Calculated properties

r²SCAN run on Mn2Fe3Ga3 [Pmmm], (001) surface, ending in FeGa over Mn finished: E_vac − EF = 4.53 eV